PBEsol+DMFT gives FeSbP (space group Pmn21) an electronic heat capacity coefficient γ of 5.085 mJ/(mol K²).
PBEsol+DMFT gives PtCo2PdNi4 (space group Pmmm) (uniaxial [100] strain of +0.5%) an electronic heat capacity coefficient γ of 198.72 mJ/(mol K²).
PBEsol+DMFT gives the (10-10) face of Sc3NiGa3Ge2 (space group P-62m) (5.7 Å slab) an electronic heat capacity coefficient γ of 7.047 mJ/(mol K²).
PBEsol+DMFT predicts that Ti2PSn (space group P63/mmc) has an electronic heat capacity coefficient γ of 12.216 mJ/(mol K²).
PBEsol+DMFT gives FeSn8 (space group P-62m) an electronic heat capacity coefficient γ of 18.603 mJ/(mol K²).
PBEsol+DMFT predicts that NiAl5 (space group P4/mmm) has an electronic heat capacity coefficient γ of 5.460 mJ/(mol K²).
PBEsol+DMFT gives VSb2 (space group I4/mcm) an electronic heat capacity coefficient γ of 10.902 mJ/(mol K²).
PBEsol+DMFT gives the (100) surface of Pd3Ni7 (space group C2/m) (6.4 Å film) an electronic heat capacity coefficient γ of 369.3 mJ/(mol K²).